Simulation summary

formula  space group  case  theory  remark  result
TiNi5Cu2  I4/mmm  +0.8% biaxial strain in the (001) plane  HSE12  -  cell volume per atom 11.2 Å³ per atom
orthorhombic NaBeB$_3$O$_6$  Pna2$_1$  electrons in the conduction band  HSE06 + SOC  -  thermoelectric power (TEP) at 300 K with doping of 1e+18 per cubic centimetre -433 μV K⁻¹; thermoelectric power (TEP) at 300 K with doping of 1e+19 per cubic centimetre -240 μV K⁻¹; thermoelectric power (TEP) at 300 K with doping of 1e+20 per cubic centimetre -82 μV K⁻¹
monoclinic Ag$_2$ZnSiO$_4$  Pc  -  DFT-r2SCAN  signs depend on the cell's orientation  r11 (electronic contribution) 5.32 pm/V; r31 (electronic contribution) -1.53 pm/V; r53 (electronic contribution) -1.52 pm/V; r33 (electronic contribution) -0.46 pm/V; r23 (electronic contribution) -0.37 pm/V; r13 (electronic contribution) -0.38 pm/V
monoclinic potassium lithium cerium chloride K$_2$LiCeCl$_6$  P2$_1$/c  -  r2SCAN+U shifted to the HSE06 gap  -  refractive index n (λ → ∞) 1.59; clamped-ion dielectric permittivity ε(∞) 2.54; refractive index at 589 nm 1.61; birefringence in the long-wavelength limit 0.004; optical birefringence at 589 nm 0.004; constringence 61